First-principles data

PBEsol gives AlGa2SbAs2 (No. 156) a cell volume of 148.8 Å³ and a number of atoms in the cell of 6.

PBE predicts that MnCdS2 (No. 31) has a cell volume (Z = 2) of 192.3 Å³.

r2SCAN+rVV10 predicts that GaTlSe2 (No. 140) has a cell volume (Z = 4) of 413.6 Å³ and a volume per atom of 25.85 Å³.

PBEsol gives Co6MoNb (No. 187) a cell volume of 90.30 Å³ and a number of formula units Z of 1.

PBEsol gives AlGaP2 (No. 156) a cell volume of 81.15 Å³ and a number of formula units Z of 1.

PET-OMat-S (machine-learned potential) predicts that Rh2Sn3Pb (Fmm2) has a cell volume (Z = 4) of 501.0 Å³.

CHGNet 0.3.0 (machine-learned potential) predicts that GeSi3C6 (No. 8) (remark: doubtful: it relaxed to a cell whose proportions differ from the given one's by over 8%) has a cell volume of 192.6 Å³ and a number of atoms in the cell of 20.

r2SCAN gives RhScB (No. 189) a cell volume of 115.8 Å³ and a number of formula units Z of 3.

LAK gives W3Mo (No. 225) a cell volume of 263.3 Å³, a number of formula units Z of 4 and a volume per atom of 16.45 Å³.

r2SCAN predicts that Ac2O2S (No. 164) has a cell volume (5 atoms) of 110.7 Å³.

r2SCAN+rVV10 gives EuNa2S2 (No. 164) a cell volume of 118.1 Å³, a number of atoms in the cell of 5 and a volume per atom of 23.62 Å³.

HSE06 gives BAl2As2Sb (No. 6) a cell volume of 255.7 Å³, a number of atoms in the cell of 12 and a volume per atom of 21.31 Å³.